First-principles data

[a learned potential, quasi-harmonic to first order, at constant pressure, without any electrons' part, on a structure that the potential relaxed and DFT didn't] ordered Mg0.5Zn2.5Ir (P4/mmm): molar heat capacity Cp at 300 K using a machine-learning force field = 96.4 J/(mol K)
[DFT-r2SCAN] CuAgAl (I4mm): E_hull = 74 meV/atom, E_coh per atom = 3.54 eV per atom, density of states at the Fermi energy = 0.20 per eV per atom, unenhanced Sommerfeld coefficient γ = 1.41 mJ/(mol K²), density = 7.67 g/cm3
[DFT-r2SCAN] Na2SrGdF8 (I-4m2): E_hull = 67 meV/atom, E_coh per atom = 4.72 eV per atom, density of states at the Fermi energy = 0.63 per eV per atom, unenhanced Sommerfeld coefficient γ = 17.8 mJ/(mol K²), density = 4.32 g/cm3
[DFT-r2SCAN] ZrTiCSb (P-3m1): E_hull = 85 meV/atom, E_coh per atom = 5.95 eV per atom, density of states at the Fermi energy = 0.65 per eV per atom, unenhanced Sommerfeld coefficient γ = 6.16 mJ/(mol K²), density = 6.88 g/cm3, formation energy with SOC = -0.812 eV per atom
[r2SCAN+rVV10] amorphous Hf57Al43 oxynitride with 18% N (remark: a learned potential made the glass): S_vib at T = 300 K = 2.12 k_B per atom, zero-point energy per atom = 76.9 meV/atom
[DFT-r2SCAN] Hf2Zr3Ga3 (P6_3/mcm): E_hull = 0.0 meV/atom, E_coh per atom = 5.35 eV per atom, density of states at the Fermi energy = 0.76 per eV per atom, unenhanced Sommerfeld coefficient γ = 14.32 mJ/(mol K²), density = 8.69 g/cm3, formation energy with SOC = -0.565 eV per atom
[DFT-r2SCAN] Ca2LaMg2In2 (R-3m): E_hull = 56 meV/atom, E_coh per atom = 2.72 eV per atom, density of states at the Fermi energy = 0.43 per eV per atom, unenhanced Sommerfeld coefficient γ = 7.14 mJ/(mol K²), density = 3.96 g/cm3
[DFT-r2SCAN] ScNb3Ru4 (Pmmm): E_hull = 52 meV/atom, E_coh per atom = 6.46 eV per atom, density of states at the Fermi energy = 0.84 per eV per atom, unenhanced Sommerfeld coefficient γ = 15.76 mJ/(mol K²), density = 9.53 g/cm3
[PBEsol+DMFT] Y3NiZn2Al3 (P-62m): γ = 14.436 mJ/(mol K²)
[PBEsol+DMFT] TiVAs (P-62m), same cell size and shape as TiCrAs: γ = 16.122 mJ/(mol K²)
[DFT-r2SCAN] LaYCo17 (R3m): E_hull = 20 meV/atom, E_coh per atom = 4.68 eV per atom, density of states at the Fermi energy = 0.91 per eV per atom, unenhanced Sommerfeld coefficient γ = 40.7 mJ/(mol K²), density = 8.37 g/cm3
[PBEsol+DMFT] MoRh2Co (I4/mmm), (100) surface, 5.6 Å film: γ = 82.72 mJ/(mol K²)
[PBEsol+DMFT] NbRh2Zn (Fm-3m): γ = 8.312 mJ/(mol K²)
[DFT-r2SCAN] CrIr2Zn2 (I4/mmm): E_hull = 46 meV/atom, E_coh per atom = 4.37 eV per atom, density of states at the Fermi energy = 0.31 per eV per atom, unenhanced Sommerfeld coefficient γ = 3.60 mJ/(mol K²), density = 13.91 g/cm3, formation energy with SOC = -0.225 eV per atom
[DFT-r2SCAN] FePd6Au3 (P2_1/m): E_hull = 6 meV/atom, E_coh per atom = 4.08 eV per atom, density of states at the Fermi energy = 0.54 per eV per atom, unenhanced Sommerfeld coefficient γ = 12.8 mJ/(mol K²), density = 13.77 g/cm3, formation energy with SOC = -0.130 eV per atom
[r2SCAN+rVV10] vacancy-ordered double perovskite Rb2ZrCl6 (Fm-3m): vibrational entropy at 50 K = 74.7 J/(mol K), vibrational entropy at 100 K = 167.4 J/(mol K), vibrational entropy at 200 K = 293.4 J/(mol K), vibrational entropy at 298 K = 376.2 J/(mol K), vibrational entropy at 600 K = 529.2 J/(mol K), vibrational entropy at 1000 K = 642.6 J/(mol K)
[DFT-r2SCAN] CaYCuZn (P4mm): E_hull = 46 meV/atom, E_coh per atom = 3.11 eV per atom, density of states at the Fermi energy = 0.58 per eV per atom, unenhanced Sommerfeld coefficient γ = 5.48 mJ/(mol K²), density = 4.76 g/cm3
[DFT-r2SCAN] WC-type MoN: S at 298.15 K = 38.68 J/(mol K)
[DFT-r2SCAN] In8Ga2Bi (C2/m): E_coh per atom = 2.41 eV per atom, density of states at the Fermi energy = 0.45 per eV per atom, unenhanced Sommerfeld coefficient γ = 11.8 mJ/(mol K²), density = 7.40 g/cm3, formation energy with SOC = 0.059 eV per atom
[PBEsol+DMFT] Ta4WC5, thin (100)-oriented layer, roughly 14 Å in thickness, a {211} face of the cubic parent, outermost tantalum substituted with niobium: γ = 12.15 mJ/(mol K²)
[PBEsol+DMFT] ZrVNi2Si4 (P4mm): γ = 21.384 mJ/(mol K²)
[DFT-r2SCAN] MgGa5 (Cm): E_hull = 129 meV/atom, E_coh per atom = 2.60 eV per atom, density of states at the Fermi energy = 0.35 per eV per atom, unenhanced Sommerfeld coefficient γ = 4.98 mJ/(mol K²), density = 5.69 g/cm3
[DFT-PBEsol] LaScP (I4/mmm): lowest zone-centre optic mode frequency (negative when imaginary) = 86.36 cm-1, αV/3 (300 K) = 9.178 10⁻⁶/K, Grüneisen coefficient at a temperature of 300 K = 1.146, molar heat capacity at constant pressure and 300 K = 73.89 J/(mol K), S at 298.15 K = 104.88 J/(mol K)
[DFT-r2SCAN] SrNb2As2 (I4/mmm): E_hull = 55 meV/atom, E_coh per atom = 4.95 eV per atom, density of states at the Fermi energy = 0.39 per eV per atom, unenhanced Sommerfeld coefficient γ = 4.60 mJ/(mol K²), density = 6.34 g/cm3
[PBEsol+DMFT] gamma'-MoC (P63/mmc), at 8 GPa: γ = 1.484 mJ/(mol K²) [lab value: MoC (phase not stated) at ambient pressure: Sommerfeld coefficient 4.4 mJ/(mol K²) (nearly stoichiometric, composition closest to 1:1)]
[DFT-r2SCAN] BaPd2Si (Pnma): E_hull = 4 meV/atom, E_coh per atom = 4.48 eV per atom, density of states at the Fermi energy = 0.28 per eV per atom, unenhanced Sommerfeld coefficient γ = 2.64 mJ/(mol K²), density = 6.76 g/cm3
[DFT-r2SCAN] RuCuZnGa (F-43m): E_hull = 88 meV/atom, E_coh per atom = 3.77 eV per atom, density of states at the Fermi energy = 0.38 per eV per atom, unenhanced Sommerfeld coefficient γ = 3.64 mJ/(mol K²), density = 9.52 g/cm3
[DFT-r2SCAN] Mo2Ni3Si (Amm2): E_hull = 91 meV/atom, E_coh per atom = 5.24 eV per atom, density of states at the Fermi energy = 0.71 per eV per atom, unenhanced Sommerfeld coefficient γ = 10.08 mJ/(mol K²), density = 9.10 g/cm3
[r2SCAN+rVV10] Sr2LaSe3 (C2/m): E_hull = 46 meV/atom, E_coh per atom = 5.01 eV per atom, density of states at the Fermi energy = 0.35 per eV per atom, unenhanced Sommerfeld coefficient γ = 4.98 mJ/(mol K²), density = 5.20 g/cm3
[DFT-PBEsol] rock-salt SnTe (Fm-3m): αV/3 (300 K) = 18.67 10⁻⁶/K, Grüneisen coefficient at a temperature of 300 K = 2.016, molar heat capacity at constant pressure and 300 K = 50.88 J/(mol K), S at 298.15 K = 100.12 J/(mol K) [lab value: linear thermal expansion coefficient 21 10⁻⁶/K (cubic, 270 K), heat capacity 12 cal/(mol K) (NaCl type, 300 K), standard entropy 98.7 J/(mol K) (298 K)]
[r2SCAN+rVV10] CaBi2Se4 (R-3m): isochoric molar heat capacity at 50 K = 80.5 J/(mol K), isochoric molar heat capacity at 100 K = 135.8 J/(mol K), isochoric molar heat capacity at 200 K = 163.1 J/(mol K), isochoric molar heat capacity at 298 K = 169.4 J/(mol K), isochoric molar heat capacity at 600 K = 172.9 J/(mol K), isochoric molar heat capacity at 1000 K = 174.3 J/(mol K)
[DFT-r2SCAN] Mg5TiIr6 (Immm): E_hull = 40 meV/atom, E_coh per atom = 5.18 eV per atom, density of states at the Fermi energy = 0.34 per eV per atom, unenhanced Sommerfeld coefficient γ = 9.6 mJ/(mol K²), density = 12.46 g/cm3, formation energy with SOC = -0.496 eV per atom